Simulation summary

1. monoclinic B2CaMoO6 (C2/c): r²SCAN+U E_form -2.67 eV per atom
2. orthorhombic MgMnSn (Pnma): r2SCAN E_form -0.12 eV per atom
3. MgZrPd2Bi2 (I-42d): r2SCAN E_form -0.61 eV per atom
4. LaZrNbO6 (P312): LDA E_form -3.57 eV per atom
5. InZr3N5 (Cmc21): r2SCAN E_form -1.33 eV per atom
6. SnPt3Se8 (C2/m): r²SCAN+D3(BJ) E_form -0.45 eV per atom
7. orthorhombic CuHg7 (Fmmm): PBEsol E_form 0.09 eV per atom
8. BeCu2SiS4 (Aem2): r²SCAN+D3(BJ) E_form -0.78 eV per atom